DFT results

Compound, Symmetry, Theory, Fractional change in magnetic moment per fractional change in volume, Bulk modulus −V(∂P/∂V) [GPa]
TiCoRhZn, F-43m, r2SCAN, 6.32, 181
marcasite-type manganese diantimonide, Pnnm, r2SCAN, 0.89, 50.7
rhombohedral Zr4C2Bi, R-3m, r2SCAN, 2.90, 122
monoclinic RhNi8Co2, C2/m, r2SCAN, 0.60, 223